* K2Bi2SnS6 (C2/m): hybrid DFT (HSE06) theoretical E_g 1.97 eV
* Ni5Ce (P6/mmm): DFT (r2SCAN) reflectance at a wavelength of 450 nm 60 %, reflectance at a wavelength of 550 nm 63 %, reflectance at a wavelength of 633 nm 64 %, reflectance at a wavelength of 650 nm 64 %
* HgThV2O8 (I-4m2): DFT (r2SCAN) V_zz at the Th nucleus 12.6 ×10²¹ V/m², Th-site field-gradient asymmetry parameter 0.00, magnitude of the Th quadrupole coupling constant 945 MHz, max. NQR freq. (Th) 284 MHz
* CaSrGe (100) surface (P4/nmm), 17.1 Å film: HISS surface EA 2.44 eV
* C4H5N3S (P-1): HSE06+D3(BJ) formation enthalpy -0.03 eV per atom
* Fr2OHBr (P21/m): r²SCAN+rVV10 magnitude of the H quadrupole coupling constant 0.316 MHz, max. NQR freq. (H) 0.238 MHz, V_zz at the Br nucleus -1.07 ×10²¹ V/m², Br-site field-gradient asymmetry parameter 0.47, magnitude of the Br quadrupole coupling constant 8.01 MHz, max. NQR freq. (Br) 4.15 MHz
* Hf3Ir3GaGe2 (P-62m): DFT (r2SCAN) G 102 GPa, elastic modulus 263 GPa, transverse contraction ratio 0.29, ρ 15 g cm⁻³, bulk modulus (K) 212 GPa, universal anisotropy index A^U 0.04
* InGaP2(110) with a TaNi2 overlayer: r²SCAN with HSE06 band edges (remark: this method failed its lab check) n-SBH 0.82 eV, p-SBH 0.91 eV
* SnRhScMg (F-43m): AM05 atomic volume 18.2 Å^3/atom
* RuZnO4 (P2/c): DFT (r2SCAN) (remark: without scattering by spins) κ_lat along the a axis at 300 K from the phonon Boltzmann equation in r2SCAN 4.30 W/m-K, lattice contribution to the thermal conductivity along b at 300 K (Boltzmann transport, r2SCAN meta-GGA) 3.49 W/m-K, phonon thermal conductivity along the c axis at 300 K from r2SCAN Boltzmann transport calculations 7.51 W/m-K, direction-averaged phonon thermal conductivity of the isotopically pure crystal at 300 K from the Boltzmann transport equation with r2SCAN 5.16 W/m-K, max. principal κ_L (300 K, BTE, r2SCAN) 7.53 W/m-K
* amorphous Sb44S56: r²SCAN+rVV10 (remark: a learned potential made the glass) high-frequency dielectric constant 9.23, static dielectric constant 25.4
* La2NaC3O9F (P-6m2): EV93 average high-frequency dielectric constant 3.070, directionally averaged long-wavelength refractive index 1.752, optical birefringence (extraordinary minus ordinary) -0.202